{"formula": "TaNbN2", "sg": "Imm2, #44", "xc": "PET-MAD-S 1.6 (machine-learned potential)", "unit cell volume [Å³]": 86.54, "number of formula units Z": 2}